First-principles data

We ran r2SCAN on ordered MgHf0.5Zr0.5Rh2 [P4/mmm, no. 123] and found that its reflectance trough wavelength is 580 nm and its reflectance at the dip is 32 %.
We ran r2SCAN on YRhIn2 [Cmcm] and found that its reflectance trough wavelength is 530 nm and its reflectance at the dip is 46 %.
We ran r2SCAN on AlY2 [I4/mmm, no. 139] and found that its reflectance trough wavelength is 420 nm and its reflectance at the dip is 43 %.
We ran r2SCAN on SrLaRh4 [F-43m] and found that its reflectance trough wavelength is 500 nm and its reflectance at the dip is 45 %.
We ran r²SCAN+rVV10 on USbSe [P4/nmm] and found that its reflectance trough wavelength is 530 nm and its reflectance at the dip is 29 %.
We ran r2SCAN on Al3ZnAc [I4mm, no. 107] and found that its reflectance trough wavelength is 740 nm and its reflectance at the dip is 57 %.
We ran r2SCAN on Nb11Hf [Cmmm, no. 65] and found that its reflectance trough wavelength is 540 nm and its reflectance at the dip is 50 %.
When Pd12Y4Si [Im-3m, no. 229] is calculated with r2SCAN, the reflectance trough wavelength is 690 nm and the reflectance at the dip is 50 %.
When Ca3Ag4Zn2 [C2/m] is calculated with r2SCAN, the reflectance trough wavelength is 680 nm and the reflectance at the dip is 69 %.
When CaY2GeC [P4/mmm] is calculated with r2SCAN, the reflectance trough wavelength is 460 nm and the reflectance at the dip is 39 %.
We ran r2SCAN on Rh3ScB4 [P63/m, no. 176] and found that its reflectance trough wavelength is 490 nm and its reflectance at the dip is 48 %.
We ran r2SCAN on Sc8Ni2Ru [C2/m] and found that its reflectance trough wavelength is 510 nm and its reflectance at the dip is 45 %.
We ran r2SCAN on Ce6Mg23C [Fm-3m] and found that its reflectance trough wavelength is 520 nm and its reflectance at the dip is 61 %.
When AlNiNb [I4mm, no. 107] is calculated with r2SCAN, the reflectance trough wavelength is 630 nm and the reflectance at the dip is 50 %.
We ran r2SCAN on AlTb3 [Pm-3m, no. 221] and found that its reflectance trough wavelength is 400 nm and its reflectance at the dip is 43 %.
When Ru2CaSiC [Cmcm, no. 63] is calculated with r2SCAN, the reflectance trough wavelength is 600 nm and the reflectance at the dip is 42 %.
We ran r2SCAN on Zn4Au3Ca2Ge [P-4m2, no. 115] and found that its reflectance trough wavelength is 700 nm and its reflectance at the dip is 67 %.
We ran r2SCAN on GaCuPd4P [P4/mmm, no. 123] and found that its reflectance trough wavelength is 560 nm and its reflectance at the dip is 55 %.
When ScPt3Al2 [P63/mmc] is calculated with r2SCAN, the reflectance trough wavelength is 510 nm and the reflectance at the dip is 38 %.
When In2Cu2PtPdTi2 [P-4m2, no. 115] is calculated with r2SCAN, the reflectance trough wavelength is 510 nm and the reflectance at the dip is 41 %.
When AlNbTiC [P63mc, no. 186] is calculated with r2SCAN, the reflectance trough wavelength is 510 nm and the reflectance at the dip is 42 %.
When CaCr2As2 [I4/mmm] is calculated with r2SCAN, the reflectance trough wavelength is 540 nm and the reflectance at the dip is 33 %.
We ran r2SCAN on ZnIrSr [Imma, no. 74] and found that its reflectance trough wavelength is 410 nm and its reflectance at the dip is 43 %.
When SnAu2Ba [R-3m, no. 166] is calculated with r2SCAN, the reflectance trough wavelength is 470 nm and the reflectance at the dip is 36 %.
We ran r2SCAN on AlZnScLa [F-43m, no. 216] and found that its reflectance trough wavelength is 520 nm and its reflectance at the dip is 51 %.
We ran r2SCAN on Rh2InSi [P4/mmm] and found that its reflectance trough wavelength is 720 nm and its reflectance at the dip is 45 %.
We ran r²SCAN+rVV10 on TlAmS2 [R-3m] and found that its reflectance trough wavelength is 400 nm and its reflectance at the dip is 22 %.
We ran r2SCAN on ReTm2C2 [Pnma, no. 62] and found that its reflectance trough wavelength is 480 nm and its reflectance at the dip is 40 %.
When Ga2Pt2CoMnTi2 [P-4m2, no. 115] is calculated with r2SCAN, the reflectance trough wavelength is 620 nm and the reflectance at the dip is 47 %.
We ran r2SCAN on Fe2RuGe [F-43m] and found that its reflectance trough wavelength is 430 nm and its reflectance at the dip is 44 %.
When ZnPd6Sr2As [C2/m, no. 12] is calculated with r2SCAN, the reflectance trough wavelength is 690 nm and the reflectance at the dip is 48 %.
When C15 Os2La is calculated with r2SCAN, the reflectance trough wavelength is 450 nm and the reflectance at the dip is 57 %.